DFT results

DFT-PBE gives TaNbP2 (P-6m2, No. 187) a conventional cell volume of 63.89 Å³ and a number of formula units Z of 1.
PET-OMat-S (machine-learned potential) gives Au2AlSn (P-6m2) a conventional cell volume of 85.29 Å³ and a number of atoms in the cell of 4.
SevenNet-0 (machine-learned potential) predicts that CrRu2ZnN (P4/mmm, No. 123) has a conventional cell volume (Z = 1) of 63.32 Å³ and a volume per atom of 12.66 Å³.
DFT-PBEsol gives zirconium diphosphide (ZrP2) (Pnma, No. 62) a conventional cell volume (12 atoms) of 194.6 Å³.